Simulation summary

formula	method	remark	result
fcc Pt(110) on top of cubic Co$_2$MnSi(110)	r²SCAN+rVV10	-	work of separation 4.70 J/m^2; shortest nearest-neighbour distance across the interface 2.45 Å; contact potential V$_c$ 0.64 eV
P4/mmm CoPt(001) on P4/mmm Sr2Nb5O9(001)	r²SCAN+rVV10	-	work of separation 1.98 J/m^2; shortest nearest-neighbour distance across the interface 2.14 Å; contact potential V$_c$ 1.62 eV
Pnma MoGe2(001) on P-4m2 HgCdTe2(100) [zincblende (110)]	r²SCAN+rVV10	this method failed a lab check: work of separation	work of separation 1.67 J/m^2
P-4m2 AlInAs2(001) [zincblende (100)] on C2/c Li3TaO4(001)	r²SCAN+rVV10	-	work of separation 0.85 J/m^2; shortest nearest-neighbour distance across the interface 2.15 Å; interface dipole potential 0.56 eV
I-42d CdGeAs2(101) on P63/m Si3N4(11-20)	r²SCAN+rVV10	-	work of separation 2.08 J/m^2; shortest nearest-neighbour distance across the interface 1.87 Å; interface dipole potential -0.79 eV
tetragonal Ba$_4$As$_2$O(001) on top of cubic Gd$_2$O$_3$(110)	r²SCAN+rVV10	-	work of separation 1.29 J/m^2; shortest nearest-neighbour distance across the interface 2.51 Å; interface dipole potential 0.73 eV
Immm LiC(011) on Fm-3m BaF2(110), fit 2	r²SCAN+rVV10	-	work of separation 0.528 J/m^2; shortest nearest-neighbour distance across the interface 1.86 Å; interface dipole potential 1.26 eV
fcc Al(111) on top of tetragonal Ca$_3$BN$_3$(110)	r²SCAN+rVV10	this method failed a lab check: work of separation	work of separation 1.14 J/m^2